DFT results

| compound | symmetry | theory | remark | RI | birefringence Δn |
|---|---|---|---|---|---|
| rocksalt calcium sulfide | Fm$\bar{3}$m | RPBE | of the electrons alone, at long wavelengths | 2.19 | 0.000 |